The (10-10) surface plane of ZrNiAl-type LaPdSn (film 19.7 angstroms in thickness) was studied in HISS, where its density of states within about 0.2 eV of the Fermi level equals 0.354 states/eV per atom. ReB3 (R-3m) was studied in HISS+SOC, where its density of states within about 0.2 eV of the Fermi level equals 0.216 states/eV per atom. The (100) surface plane of YNiGe3 (Cmmm, No. 65) (film 8.1 angstroms in thickness) was studied in LDA, where its density of states within about 0.2 eV of the Fermi level equals 0.505 states/eV per atom. SrAuAs (P-6m2, No. 187) (+2.4% (0001) biaxial strain) was studied in TM, where its density of states within about 0.2 eV of the Fermi level equals 0.197 states/eV per atom, its mean Fermi velocity equals 3.793 10⁵ m/s, its energy relative to the unstrained cell equals 15.47 meV/atom and its mean in-plane stress, positive in tension equals 4.099 GPa. Within SCAN, V4InAlC2 (P-6m2) (at 9 GPa) is found to have a density of states within about 0.2 eV of the Fermi level of 0.581 states/eV per atom. Within r²SCAN, IrGe2 (I4/mcm, No. 140) is found to have a density of states within about 0.2 eV of the Fermi level of 0.325 states/eV per atom and an energy relative to the Fm-3m structure of 102.2 meV/atom. Sc2FeAl4Sn2 (I4/mmm) was studied in AM05, where its density of states within about 0.2 eV of the Fermi level equals 0.334 states/eV per atom. Within PBEsol+D3(BJ), the (100) surface plane of NpAsS (P4/nmm, No. 129) (film 9.5 angstroms in thickness) is found to have a density of states within about 0.2 eV of the Fermi level of 1.863 states/eV per atom, a spin polarisation near the Fermi level of 96.03 % and a largest spin moment on one atom of 3.314 μB. TiMoN2 (R-3m, No. 166) was studied in LDA, where its density of states within about 0.2 eV of the Fermi level equals 0.555 states/eV per atom and its mean Fermi velocity equals 5.222 10⁵ m/s. InGa3NAs3 (Pm, No. 6) (+3% biaxial strain in (010), no Poisson relaxation) was studied in LDA, where its density of states within about 0.2 eV of the Fermi level equals 0.082 states/eV per atom, its energy relative to the unstrained cell equals 21.74 meV/atom and its mean in-plane stress, positive in tension equals 5.337 GPa. Within WC, CuInTe2 (R3m, No. 160) is found to have a density of states within about 0.2 eV of the Fermi level of 0.142 states/eV per atom. Within LDA, YAuZnAl2 (I4mm, No. 107) (lattice parameters set to YCuZnAl2 values) is found to have a density of states within about 0.2 eV of the Fermi level of 0.369 states/eV per atom. Within r2SCAN+SOC, La2Ni2SnSiAs2 (P4mm, No. 99) is found to have a density of states within about 0.2 eV of the Fermi level of 0.569 states/eV per atom. Within r²SCAN, ordered Na0.5Rb0.5Au (P4/mmm, No. 123) is found to have a density of states within about 0.2 eV of the Fermi level of 0.096 states/eV per atom. Ta2VCN2 (Pm, No. 6) was studied in r²SCAN, where its density of states within about 0.2 eV of the Fermi level equals 0.266 states/eV per atom, its Drude plasma energy (mean over directions) equals 3.502 eV and its resistivity times mean free path, ρλ (mean over directions) equals 18.75 10⁻¹⁶ Ω m². Within GGA-PBEsol, TaPtNi2Al4 (R3m) is found to have a density of states within about 0.2 eV of the Fermi level of 0.318 states/eV per atom.